Calculated properties

| Crystal | Functional | Remark | Result |
|---|---|---|---|
| FeBO3(0001) (R-3c)/Sr2Si(010) (Pnma) interface | r2SCAN+rVV10 with HSE06 band edges | - | ΔEv (FeBO3 relative to Sr2Si) -2.39 eV; ΔEc (FeBO3 relative to Sr2Si) 0.550 eV |
| F-43m AgI(100) on I-42d AgInTe2(001), fit 2 | r2SCAN+rVV10 with HSE06 band edges | not checked against measurements | ΔEv (AgI relative to AgInTe2) -0.38 eV; ΔEc (AgI relative to AgInTe2) 1.10 eV |
| LaSF(001) (P4/nmm)/AlAs(100) (F-43m) interface | r2SCAN+rVV10 with HSE06 band edges | - | ΔEv (LaSF relative to AlAs) -2.26 eV; ΔEc (LaSF relative to AlAs) -1.89 eV |
| LaAsTe(101) (Pnma)/Cu2CdGeTe4(001) (I-42m) interface | r2SCAN+rVV10 with HSE06 band edges | - | ΔEv (LaAsTe relative to Cu2CdGeTe4) 0.08 eV; ΔEc (LaAsTe relative to Cu2CdGeTe4) 0.01 eV |
| CdSe(10-10) (P6_3mc)/SbI3(01-12) (R-3) interface, lattice match 2 | r2SCAN+rVV10 with HSE06 band edges | - | ΔEv (CdSe relative to SbI3) 0.0862 eV; ΔEc (CdSe relative to SbI3) -0.646 eV |
| PrAlO3(10-11) (R-3c)/Al2O3(01-12) (R-3c) interface, lattice match 2 | r2SCAN+rVV10 with HSE06 band edges | 4f levels left out | ΔEv (PrAlO3 relative to Al2O3) -1.06 eV; ΔEc (PrAlO3 relative to Al2O3) -3.81 eV |
| CaGe2O5(10-1) (P-1)/Bi2GeTe4(0001) (R-3m) interface | r2SCAN+rVV10 with HSE06 band edges | - | ΔEv (CaGe2O5 relative to Bi2GeTe4) -2.40 eV; ΔEc (CaGe2O5 relative to Bi2GeTe4) 1.92 eV |
| PbF2(110) (Fm-3m)/CaB2O4(001) (Pbcn) interface | r2SCAN+rVV10 with HSE06 band edges | - | ΔEv (PbF2 relative to CaB2O4) -0.17 eV |
| C2/m Ga2O3(100) on Pmc21 AlInN2(010) [wurtzite (10-10)] | r2SCAN+rVV10 with HSE06 band edges | - | ΔEv (Ga2O3 relative to AlInN2) -1.76 eV; ΔEc (Ga2O3 relative to AlInN2) -0.105 eV |
| MgSe2(100) (Pa-3)/SnO2(110) (P4_2/mnm) interface | r2SCAN+rVV10 with HSE06 band edges | - | ΔEv (MgSe2 relative to SnO2) 2.37 eV; ΔEc (MgSe2 relative to SnO2) 2.18 eV |
| Fm-3m LiH(100) on P4mm PbTiO3(100) | r2SCAN+rVV10 with HSE06 band edges | - | ΔEv (LiH relative to PbTiO3) 0.694 eV; ΔEc (LiH relative to PbTiO3) 1.80 eV |
| I-42m NiSi3P4(102) on P42/mnm GeO2(100) | r2SCAN+rVV10 with HSE06 band edges | - | ΔEv (NiSi3P4 relative to GeO2) 3.51 eV; ΔEc (NiSi3P4 relative to GeO2) 0.67 eV |
| SrZrO3(100) (Pm-3m)/Pr2O2S(0001) (P-3m1) interface | r2SCAN+rVV10 with HSE06 band edges | 4f levels left out | ΔEv (SrZrO3 relative to Pr2O2S) -0.54 eV; ΔEc (SrZrO3 relative to Pr2O2S) 0.43 eV |
| CsCl(110) (Pm-3m)/BeS(110) (F-43m) interface | r2SCAN+rVV10 with HSE06 band edges | - | ΔEv (CsCl relative to BeS) -1.53 eV; ΔEc (CsCl relative to BeS) 0.975 eV |
| AgTaF6(110) (P4_2/mcm)/Ag2SiO3(001) (P2_12_12_1) interface | r2SCAN+rVV10 with HSE06 band edges | - | ΔEv (AgTaF6 relative to Ag2SiO3) -1.89 eV; ΔEc (AgTaF6 relative to Ag2SiO3) 1.29 eV |
| BeSe(110) (F-43m)/ZnS(110) (F-43m) interface | r2SCAN+rVV10 with dielectric-dependent hybrid r2SCAN band edges | - | ΔEv (BeSe relative to ZnS) 0.42 eV |
| GaSe(0001) (P6_3/mmc)/K2S(111) (Fm-3m) interface | r2SCAN+rVV10 with HSE06 band edges | - | ΔEv (GaSe relative to K2S) -0.60 eV; ΔEc (GaSe relative to K2S) -2.16 eV |
| P42/nmc ZrO2(001) on I4/mmm Ba2HfS4(001) | r2SCAN+rVV10 with HSE06 band edges | - | ΔEv (ZrO2 relative to Ba2HfS4) -2.29 eV; ΔEc (ZrO2 relative to Ba2HfS4) 1.78 eV |
| AlGaN2(010) (Pmc2_1) [wurtzite (10-10)]/Si2N2O(110) (Cmc2_1) interface | r2SCAN+rVV10 with HSE06 band edges | - | ΔEv (AlGaN2 relative to Si2N2O) 0.44 eV; ΔEc (AlGaN2 relative to Si2N2O) -1.82 eV |
| InSb(110) (F-43m)/ZnAl2O4(110) (Fd-3m) interface | r2SCAN+rVV10 with HSE06 band edges | - | ΔEv (InSb relative to ZnAl2O4) 3.65 eV; ΔEc (InSb relative to ZnAl2O4) -2.30 eV |
| Pr2O2S(0001) (P-3m1)/CeO2(111) (Fm-3m) interface | r2SCAN+rVV10 with HSE06 band edges | 4f levels left out | ΔEv (Pr2O2S relative to CeO2) 0.762 eV; ΔEc (Pr2O2S relative to CeO2) 1.16 eV |
| BiOF(001) (P4/nmm)/SiGe(110) (F-43m) interface | r2SCAN+rVV10 with HSE06 band edges | - | ΔEv (BiOF relative to SiGe) -3.92 eV |
| Ba3W2O9(11-23) (R-3c)/PrAlO3(11-20) (R-3c) interface | r2SCAN+rVV10 with HSE06 band edges | 4f levels left out | ΔEv (Ba3W2O9 relative to PrAlO3) -0.74 eV; ΔEc (Ba3W2O9 relative to PrAlO3) -1.26 eV |
| RbTbS2(0001) (R-3m)/SrTiO3(110) (Pm-3m) interface | r2SCAN+rVV10 with HSE06 band edges | 4f levels left out | ΔEv (RbTbS2 relative to SrTiO3) 2.91 eV; ΔEc (RbTbS2 relative to SrTiO3) 2.70 eV |